We ran PET-OMat-S (machine-learned potential) on cubic Laves phase CaRh₂ and found that its unit cell volume is 432.1 Å³ and its number of formula units Z is 8. We ran r²SCAN on orthorhombic ScHfZr₂ [Cmmm] and found that its cell volume is 185.5 Å³, its number of atoms in the cell is 8 and its volume per atom is 23.19 Å³. When hexagonal YTe [P-6m2] is calculated with GGA-PBE, the cell volume V (2 atoms) is 59.26 Å³ and the volume per atom is 29.63 Å³. When rhombohedral Ir₃RhP₄S₄ [R3] is calculated with MACE-MPA-0 (machine-learned potential), the volume of the unit cell (hexagonal axes, 36 atoms) is 562.9 Å³. We ran r²SCAN on LuZr2TaPbC3 [P63mc] and found that its volume of the conventional unit cell (16 atoms) is 249.3 Å³. When tetragonal HfIr [P4/mmm] is calculated with r²SCAN, the conventional cell volume (Z = 1) is 34.52 Å³. When tetragonal TiNi₄Pt₃ [I4/mmm] is calculated with r²SCAN, the conventional cell volume (Z = 2) is 205.4 Å³ and the volume per atom is 12.84 Å³. We ran PET-OMAD-S (machine-learned potential) on rutile ZnF₂ [P4₂/mnm] and found that its volume of the unit cell (Z = 2) is 69.76 Å³. When hexagonal ReGa₃ [P6₃/m] is calculated with GGA-PBE, the unit cell volume (8 atoms) is 157.4 Å³ and the volume per atom is 19.67 Å³. We ran AM05 on tetragonal BaPtSn₃ [I4mm] and found that its unit cell volume (10 atoms) is 264.0 Å³. When Ta14NbV [Cmmm] is calculated with r²SCAN, the conventional cell volume (Z = 2) is 570.2 Å³ and the volume per atom is 17.82 Å³. We ran r2SCAN+rVV10 on Tl2MnO4 [Fddd] and found that its cell volume V is 968.8 Å³ and its number of formula units Z is 8. When tetragonal Ba₂Cd [I4/mmm] is calculated with r2SCAN+rVV10, the conventional cell volume (6 atoms) is 275.6 Å³ and the volume per atom is 45.93 Å³. When Y2IrAl8 [P4/mmm] is calculated with r²SCAN, the volume of the conventional unit cell (Z = 1) is 203.2 Å³ and the volume per atom is 18.47 Å³. When cubic AgCu₂Al [Fm-3m] is calculated with r²SCAN, the conventional cell volume is 220.0 Å³ and the number of atoms in the cell is 16. We ran GGA-PBEsol on orthorhombic Sr₇In₃O₂ [Cmmm] and found that its unit cell volume (24 atoms) is 665.9 Å³.